BeCo₃Si₄ in R3̄m, no. 166 was studied in PBEsol with the coupling to phonons, where its Sommerfeld coefficient γ equals 11.66 mJ/(mol K²).
Within PBEsol with the coupling to phonons, Al₄VTiB₁₂ in P6mm, no. 183 is found to have a Sommerfeld coefficient γ of 14.31 mJ/(mol K²).